Computed values

compound & symmetry & functional & result \\
\hline
LiMnGeO4 & Imma & r2SCAN+U & conventional cell volume 283.9 Å³; number of formula units Z 4; volume per atom 10.14 Å³ \\
Mg6Ni2Ag & No. 12 & PBEsol & conventional cell volume 305.5 Å³; number of formula units Z 2 \\
Tl2SiTe3 & No. 14 & r2SCAN+rVV10 & conventional cell volume (Z = 4) 776.9 Å³ \\
C14H10Cl4FeO2S7 & No. 2 & vdW-DF-cx & volume of the unit cell 1076 Å³; number of atoms in the cell 76; volume per atom 14.16 Å³ \\
A15 Mo3Ga & No. 223 & LDA & conventional cell volume (Z = 2) 117.3 Å³; volume per atom 14.66 Å³ \\
TiHf2NbSi4 & No. 47 & PBE & unit cell volume (Z = 1) 132.5 Å³ \\
wurtzite BeSe & No. 186 & rev-vdW-DF2 & cell volume (4 atoms) 68.92 Å³; volume per atom 17.23 Å³ \\
ordered Sb2S0.5Se2.5 & No. 12 & PET-MAD-S 1.6 (machine-learned potential) & volume of the conventional unit cell (20 atoms) 576.6 Å³ \\